DFT results

According to DFT-PBEsol, Ti3Co3IrAl (space group #20) (remark: another spin order may be lower) has a total spin moment of 2.76 μB/formula unit. According to r2SCAN+rVV10, V2MoO8 (space group #35) has a total spin moment of 0.00 μB/formula unit. At the DFT (r2SCAN) level, sillimanite (Al2SiO5) shows a total spin moment of 0.00 μB/formula unit. At the BLYP level, ZnCr2Se4 (space group #227) shows a total spin moment of 6.00 μB/formula unit.